When orthorhombic Zr₂NbSi₂ in Cmmm is calculated with r2SCAN, the mean energy for a set of vacant lattice sites is 2.89 eV.
We ran LDA on rhombohedral CuCNTe in R3m (remark: without LO-TO splitting) and found that its ω_max(Γ) is 2177 cm^-1.
We ran r²SCAN with spin–orbit coupling on tetragonal FePdAu in I4mm and found that its m_orb(Au) for M ∥ c is 0.023 μB and its Au orbital moment for magnetization along [110] is 0.032 μB.
We ran r2SCAN on In2PbBr2I2 in C2/m and found that its hole conductivity effective mass (directional harmonic mean) is 0.639 mₑ, its Hill-averaged shear modulus GH is 5.52 GPa, its modulus of elasticity (Hill average) is 14.72 GPa, its Poisson's ratio (Hill) is 0.334 and its longitudinal sound velocity vl (polycrystalline) is 2.070 km s⁻¹.
We ran r²SCAN+rVV10 on Ba5Hf4S13 in I4/mmm (remark: has imaginary modes) and found that its softest phonon mode frequency (negative if unstable) is -88 cm^-1 and its maximum phonon frequency is 473 cm^-1.
When Mg₂Ge(111) [Fm3̄m]/CuPN₂(100) [I4̄2d] is calculated with r²SCAN+rVV10 with HSE06 band edges, the VBO (Mg₂Ge − CuPN₂) is 1.17 eV and the CBO (Mg₂Ge − CuPN₂) is -1.70 eV.
We ran HSE06 on SrBe2As2 in Pnma and found that its theoretical Eg is 0.9 eV.
When CaAgSeI in R-3m is calculated with r²SCAN+rVV10, the effective mass of holes in the a–b plane is 1.7 mₑ and the hole effective mass along the c axis is 0.70 mₑ.
We ran r²SCAN+rVV10 on orthorhombic K₂CuVS₄ in Fddd and found that its me* is 2.90 mₑ.
We ran r2SCAN on tetragonal CaFeAuP in P4/nmm and found that its magnetic transition temperature from mean-field theory (MFT) is 727 K, its paramagnetic Curie–Weiss temperature is -957 K, its bandwidth of the spin-wave dispersion is 359 meV and its maximum magnon propagation speed is 110 km s⁻¹.
We ran r²SCAN+rVV10 on monoclinic AsP₃ in Pm (temperature: 600 K) and found that its 50% quantile of the κL-weighted phonon frequency distribution is 100 cm^-1 and its 90% quantile of the κL-weighted phonon frequency distribution is 209 cm^-1.
We ran r²SCAN+rVV10 on orthorhombic Pb₂USe₄ in Pbam and found that its E_VBM − E_VBM(opposite spin) is 0.70 eV and its spin splitting between the conduction band edges is 0.51 eV.